DFT results

1. K2AgSb (Cmcm): vdW-DF-cx unit-cell volume 533.4 Å³, number of atoms in the cell 16
2. tetragonal MgGa2SiN4 (I-42m, No. 121): r2SCAN meta-GGA cell volume 175.2 Å³, number of formula units Z 2
3. orthorhombic NdPt (Pnma, No. 62): r2SCAN meta-GGA cell volume 192.4 Å³, number of formula units Z 4
4. tetragonal ScTi2InN (P4/mmm, No. 123): DFT (PBEsol) unit cell volume 76.12 Å³, number of atoms in the cell 5
5. monoclinic ZrTiO4 (P2, No. 3): r2SCAN meta-GGA volume of the conventional unit cell 271.0 Å³, number of atoms in the cell 24
6. tetragonal AgInTe2 (I-42d, No. 122): DFT-LDA volume of the conventional unit cell (Z = 4) 505.9 Å³
7. CaYAgTe3 (Pnma): r2SCAN+rVV10 cell volume V (24 atoms) 709.9 Å³, volume per atom 29.58 Å³
8. hexagonal Sc3RhCu2Al3 (P-62m, No. 189): MACE-MPA-0 (machine-learned potential) (remark: doubtful: it relaxed to a cell whose proportions differ from the given one's by over 8%) cell volume V (Z = 1) 155.1 Å³
9. cubic CaSrHfZrO6 (F-43m, No. 216): DFT-LDA cell volume V 538.2 Å³, number of formula units Z 4
10. CsMn2SnO6 (Pm): DFT (PBE) unit cell volume (Z = 2) 348.8 Å³, volume per atom 17.44 Å³
11. tetragonal Zr5Ni2Pt (P-4m2, No. 115): SevenNet-0 (machine-learned potential) cell volume V (Z = 1) 146.1 Å³, volume per atom 18.26 Å³
12. tetragonal ZrPd5In (P4/mmm, No. 123): DFT-LDA unit cell volume (7 atoms) 116.1 Å³
13. tetragonal YTiGe (I4/mmm, No. 139): BEEF-vdW unit-cell volume (12 atoms) 254.6 Å³, volume per atom 21.21 Å³
14. LiV2O4 (Fd-3m): r2SCAN meta-GGA cell volume V 555.4 Å³, number of atoms in the cell 56
15. HfNiSn half-Heusler: r2SCAN meta-GGA unit cell volume (12 atoms) 224.4 Å³
16. tetragonal BaMgGaSn2 (I-4m2, No. 119): DFT (PBEsol) unit cell volume 277.3 Å³, number of formula units Z 2